Computed values

| compound | space group | theory | result |
|---|---|---|---|
| trigonal AsMgMnO₆ | P3̄1c, No. 163 | r2SCAN+U | elastic constant (C11) 329 GPa; elastic constant (C12) 135 GPa; elastic constant (C13) 83.6 GPa; elastic constant (C33) 172 GPa; elastic constant (C44) 49.2 GPa; elastic constant (C15) -9.0 GPa |
| orthorhombic Ni₃O₄ | Cmmm, No. 65 | r2SCAN+U | elastic constant (C44) 88.0 GPa; elastic constant (C55) 87.7 GPa; elastic constant (C66) 91.4 GPa |